Calculations on HfZr2O6 in Immm with SevenNet-0 (machine-learned potential) yield a unit cell volume (18 atoms) of 201.8 Å³.
With r²SCAN, we obtain for CuTi2P3 in P-4m2 a unit cell volume of 86.81 Å³, a number of formula units Z of 1 and a volume per atom of 14.47 Å³.